{"compound": "MnTl2SiPo4", "space_group": "I-42m", "method": "r²SCAN+rVV10", "enthalpy of formation [eV/atom]": -0.17}